PdZnCl6 (R3) | r2SCAN+rVV10 | density: 3.53 g/cm³ | energy above competing phases: -37 meV/atom | cohesive energy: 2.68 eV/atom
wurtzite AlN (P63mc), -0.75% uniaxial strain along [11-20] | PBEsol on HSE06 bands+SOC | electron mobility at 300 K (mean over directions): 802.6 cm²/(V s) | electron mobility at 300 K (along the stress): 910.8 cm²/(V s) | electron mobility at 300 K (across the stress, on average): 748.5 cm²/(V s) | hole mobility at 300 K (mean over directions): 64.28 cm²/(V s) | hole mobility at 300 K (along the stress): 23.59 cm²/(V s) | hole mobility at 300 K (across the stress, on average): 84.63 cm²/(V s); vs experiment: unstrained AlN (P63mc): electron mobility 426 cm²/(V s); unstrained AlN (wurtzite, P63mc): hole mobility 14 cm²/(V s) (300 K, intrinsic)